Simulation summary

When Ca2Rh3PtAs4 (P-4m2) is calculated with DFT-r2SCAN, the field gradient Vzz (Ca) is 0.29 ×10²¹ V/m², the field gradient's asymmetry (Ca) is 0.05, the quadrupole coupling size (Ca) is 0.287 MHz and the highest NQR line (Ca) is 0.061 MHz.
We ran DFT-r2SCAN on the Y-Pd-Ag compound YPdAg2 (Cmcm, orthorhombic) and found that its field gradient Vzz (Y) is 5.57 ×10²¹ V/m², its field gradient's asymmetry (Y) is 0.34, its field gradient Vzz (Pd) is 10.9 ×10²¹ V/m², its field gradient's asymmetry (Pd) is 0.35, its quadrupole coupling size (Pd) is 174 MHz and its highest NQR line (Pd) is 51.0 MHz.
When ordered Sr0.5Ca0.5Se (P4/mmm, tetragonal) is calculated with r2SCAN+rVV10, the field gradient Vzz (Sr) is 0.039 ×10²¹ V/m², the field gradient's asymmetry (Sr) is 0.00, the quadrupole coupling size (Sr) is 0.287 MHz, the highest NQR line (Sr) is 0.048 MHz, the field gradient Vzz (Ca) is -0.059 ×10²¹ V/m² and the field gradient's asymmetry (Ca) is 0.00.
When ordered TiBr1.5Cl1.5 (Pm, monoclinic) is calculated with r2SCAN+U+rVV10, the field gradient Vzz (Ti) is -9.42 ×10²¹ V/m², the field gradient's asymmetry (Ti) is 0.08, the quadrupole coupling size (Ti) is 56.3 MHz and the highest NQR line (Ti) is 12.0 MHz.
We ran DFT-r2SCAN on the Ca-Ag-In compound Ca4AgIn3 (P4/mmm, tetragonal) and found that its field gradient Vzz (Ag) is -0.92 ×10²¹ V/m² and its field gradient's asymmetry (Ag) is 0.00.
We ran DFT-r2SCAN on the Ca-Cu-Al compound CaCu3Al2 (Cmcm, orthorhombic) and found that its field gradient Vzz (Ca) is 1.36 ×10²¹ V/m², its field gradient's asymmetry (Ca) is 0.93, its quadrupole coupling size (Ca) is 1.34 MHz, its highest NQR line (Ca) is 0.261 MHz, its field gradient Vzz (Al) is 1.01 ×10²¹ V/m² and its field gradient's asymmetry (Al) is 0.72.
When the Ca-Ir compound Ca2Ir (I4/mcm, tetragonal) is calculated with DFT-r2SCAN, the field gradient Vzz (Ca) is -4.72 ×10²¹ V/m², the field gradient's asymmetry (Ca) is 0.36, the quadrupole coupling size (Ca) is 4.65 MHz and the highest NQR line (Ca) is 0.984 MHz.
When Ag3InF8 (silver indium fluoride) (P1, triclinic) is calculated with DFT-r2SCAN, the field gradient Vzz (In) is -9.75 ×10²¹ V/m², the field gradient's asymmetry (In) is 0.10, the quadrupole coupling size (In) is 182 MHz and the highest NQR line (In) is 30.3 MHz.
When the Y-Zr-Ru compound YZr2Ru3 (P4/mmm, tetragonal) is calculated with DFT-r2SCAN, the field gradient Vzz (Y) is -2.32 ×10²¹ V/m², the field gradient's asymmetry (Y) is 0.00, the field gradient Vzz (Zr) is 0.49 ×10²¹ V/m², the field gradient's asymmetry (Zr) is 0.00, the quadrupole coupling size (Zr) is 2.07 MHz and the highest NQR line (Zr) is 0.620 MHz.
We ran DFT-r2SCAN on the Hf-Mn-Co compound Hf4Mn3Co (P2/m, monoclinic) and found that its field gradient Vzz (Co) is 1.65 ×10²¹ V/m², its field gradient's asymmetry (Co) is 0.39, its quadrupole coupling size (Co) is 16.7 MHz and its highest NQR line (Co) is 3.53 MHz.
When Ni2SnS3 (nickel tin sulfide) (P-3m1, trigonal) is calculated with DFT-r2SCAN, the field gradient Vzz (Sn) is -11.8 ×10²¹ V/m², the field gradient's asymmetry (Sn) is 0.04, the field gradient Vzz (S) is 3.78 ×10²¹ V/m², the field gradient's asymmetry (S) is 0.72, the quadrupole coupling size (S) is 6.34 MHz and the highest NQR line (S) is 3.43 MHz.
We ran DFT-r2SCAN on the Sc-Mg-Pd-Ga compound ScMgPd4Ga2 (P4/mmm, tetragonal) and found that its field gradient Vzz (Mg) is 0.18 ×10²¹ V/m², its field gradient's asymmetry (Mg) is 0.00, its quadrupole coupling size (Mg) is 0.870 MHz, its highest NQR line (Mg) is 0.261 MHz, its field gradient Vzz (Pd) is 2.36 ×10²¹ V/m² and its field gradient's asymmetry (Pd) is 0.38.
We ran DFT-r2SCAN on the Rh-Pd-Sn compound Rh2PdSn (P4/mmm, tetragonal) and found that its field gradient Vzz (Sn) is -1.24 ×10²¹ V/m² and its field gradient's asymmetry (Sn) is 0.00.
When Ti10GaSb6 (P-31m) is calculated with DFT-r2SCAN, the field gradient Vzz (Ga) is -3.64 ×10²¹ V/m², the field gradient's asymmetry (Ga) is 0.00, the quadrupole coupling size (Ga) is 15.1 MHz, the highest NQR line (Ga) is 7.53 MHz, the field gradient Vzz (Sb) is 9.34 ×10²¹ V/m² and the field gradient's asymmetry (Sb) is 0.75.
When Mg2Pd9Sb (P4/mmm) is calculated with DFT-r2SCAN, the field gradient Vzz (Mg) is 0.13 ×10²¹ V/m², the field gradient's asymmetry (Mg) is 0.00, the quadrupole coupling size (Mg) is 0.635 MHz, the highest NQR line (Mg) is 0.191 MHz, the field gradient Vzz (Sb) is 0.84 ×10²¹ V/m² and the field gradient's asymmetry (Sb) is 0.00.
When K2TiI2Br4 (C2/m, monoclinic) is calculated with r2SCAN+rVV10, the field gradient Vzz (K) is 0.22 ×10²¹ V/m², the field gradient's asymmetry (K) is 0.39, the quadrupole coupling size (K) is 0.325 MHz, the highest NQR line (K) is 0.167 MHz, the field gradient Vzz (Ti) is 2.07 ×10²¹ V/m² and the field gradient's asymmetry (Ti) is 0.05.
When Sc5BSe4 (I4/m, tetragonal) is calculated with DFT-r2SCAN, the field gradient Vzz (B) is 0.68 ×10²¹ V/m², the field gradient's asymmetry (B) is 0.00, the quadrupole coupling size (B) is 0.666 MHz, the highest NQR line (B) is 0.333 MHz, the field gradient Vzz (Se) is 3.14 ×10²¹ V/m² and the field gradient's asymmetry (Se) is 0.15.
When SrPdS2 (strontium palladium sulfide) (Cmcm, orthorhombic) is calculated with DFT-r2SCAN, the field gradient Vzz (Sr) is -7.56 ×10²¹ V/m², the field gradient's asymmetry (Sr) is 0.98, the quadrupole coupling size (Sr) is 55.7 MHz, the highest NQR line (Sr) is 8.52 MHz, the field gradient Vzz (S) is -12.2 ×10²¹ V/m² and the field gradient's asymmetry (S) is 0.17.
We ran DFT-r2SCAN on La6Pd2O (lanthanum palladium oxide) (P2_1/c, monoclinic) and found that its field gradient Vzz (O) is -0.66 ×10²¹ V/m², its field gradient's asymmetry (O) is 0.45, its quadrupole coupling size (O) is 0.408 MHz and its highest NQR line (O) is 0.118 MHz.
When Cs3SnTe3 (cesium tin telluride) (C2/c, monoclinic) is calculated with r2SCAN+rVV10, the field gradient Vzz (Sn) is -4.14 ×10²¹ V/m² and the field gradient's asymmetry (Sn) is 0.55.
We ran DFT-r2SCAN on Cu2O2F (I4/mmm, tetragonal) and found that its field gradient Vzz (Cu) is -6.63 ×10²¹ V/m², its field gradient's asymmetry (Cu) is 0.05, its quadrupole coupling size (Cu) is 35.2 MHz, its highest NQR line (Cu) is 17.6 MHz, its field gradient Vzz (O) is -5.91 ×10²¹ V/m² and its field gradient's asymmetry (O) is 0.12.
We ran DFT-r2SCAN on the Ba-Ag-Al compound BaAg2Al3 (P6/mmm, hexagonal) and found that its field gradient Vzz (Ba) is 5.45 ×10²¹ V/m², its field gradient's asymmetry (Ba) is 0.00, its quadrupole coupling size (Ba) is 31.1 MHz, its highest NQR line (Ba) is 15.6 MHz, its field gradient Vzz (Ag) is -6.13 ×10²¹ V/m² and its field gradient's asymmetry (Ag) is 0.00.
When FeVAsO6 (P4_2nm, tetragonal) is calculated with r2SCAN+U, the field gradient Vzz (As) is 1.13 ×10²¹ V/m², the field gradient's asymmetry (As) is 0.09, the quadrupole coupling size (As) is 8.51 MHz and the highest NQR line (As) is 4.26 MHz.
When C14H17N3O4S (P-1, triclinic) is calculated with r2SCAN+rVV10, the field gradient Vzz (S) is 21.7 ×10²¹ V/m², the field gradient's asymmetry (S) is 0.46, the quadrupole coupling size (S) is 36.4 MHz and the highest NQR line (S) is 18.8 MHz.